According to r²SCAN, YAu6 (R-3) has a width of the hyperbolic range of photon energy of 0.00 eV, a chroma C* of 9, a lightness L* of 81, a redness a* of -3, a yellowness b* of 9 and a least plasma energy over polarisations of 5.33 eV.
According to r²SCAN+rVV10, SrIn3 (I4/mcm) has a width of the hyperbolic range of photon energy of 0.00 eV, a chroma C* of 1, a lightness L* of 91, a redness a* of 0.00, a yellowness b* of 1 and a least plasma energy over polarisations of 5.08 eV.
At the r²SCAN+rVV10 level, Y2SnTe5Se2 (Cmcm) shows a width of the hyperbolic range of photon energy of 0.98 eV, a chroma C* of 15, a lightness L* of 81, a redness a* of 0.00, a yellowness b* of 15 and a least plasma energy over polarisations of 0.05 eV.
At the r²SCAN level, CuSbTe (Cmcm) shows a width of the hyperbolic range of photon energy of 1.39 eV, a chroma C* of 3, a lightness L* of 79, a redness a* of -3, a yellowness b* of -1 and a least plasma energy over polarisations of 1.82 eV.